Q: What does HSE06 + spin-orbit coupling give for In0.375Al0.625As/In0.625Al0.375As on InAs0.4375P0.5625(110)?
A: The CBO (In0.625Al0.375As − In0.375Al0.625As) is -0.219 eV, the VBO (In0.375Al0.625As − In0.625Al0.375As) is -0.029 eV, the computed energy gap of In0.375Al0.625As is 1.276 eV and the computed energy gap of In0.625Al0.375As is 1.028 eV.

Task: estimate the HSE06 + spin-orbit coupling result for the junction between AlAs0.6875Sb0.3125 and InAs0.25P0.75, coherently strained to (001)-oriented InP.
Answer: CBO (InAs0.25P0.75 − AlAs0.6875Sb0.3125) -0.615 eV, VBO (AlAs0.6875Sb0.3125 − InAs0.25P0.75) 0.186 eV, computed energy gap of AlAs0.6875Sb0.3125 1.523 eV and computed energy gap of InAs0.25P0.75 1.094 eV

Q: What does HSE06 + spin-orbit coupling give for the junction between In0.875Al0.125As and AlAs0.375Sb0.625, coherently strained to (001)-oriented AlAs0.375Sb0.625?
A: The CBO (AlAs0.375Sb0.625 − In0.875Al0.125As) is 0.974 eV, the VBO (In0.875Al0.125As − AlAs0.375Sb0.625) is -0.067 eV, the computed energy gap of In0.875Al0.125As is 0.582 eV and the computed energy gap of AlAs0.375Sb0.625 is 1.489 eV.

Q: What does HSE06 + spin-orbit coupling give for the junction between ZnS0.5Te0.5 and MgS, coherently strained to (110)-oriented GaAs?
A: The CBO (MgS − ZnS0.5Te0.5) is 0.233 eV, the VBO (ZnS0.5Te0.5 − MgS) is 2.100 eV, the computed energy gap of ZnS0.5Te0.5 is 2.199 eV and the computed energy gap of MgS is 4.532 eV.

Task: estimate the HSE06 + spin-orbit coupling result for the junction between Hg0.3125Mg0.6875Te and CdTe, coherently strained to (110)-oriented CdTe.
Answer: CBO (CdTe − Hg0.3125Mg0.6875Te) -0.059 eV, VBO (Hg0.3125Mg0.6875Te − CdTe) -0.232 eV, computed energy gap of Hg0.3125Mg0.6875Te 1.557 eV and computed energy gap of CdTe 1.266 eV